Task: estimate the r2SCAN result for Pt$_2$TaTi (P4/mmm, no. 123).
Answer: Im ε$_{inter}$ at ħω = 0.5 eV 31, Im ε$_{inter}$ at ħω = 0.75 eV 21, Im ε$_{inter}$ at ħω = 1 eV 25, Im ε$_{inter}$ at ħω = 1.25 eV 36, Im ε$_{inter}$ at ħω = 1.5 eV 33 and Im ε$_{inter}$ at ħω = 2 eV 23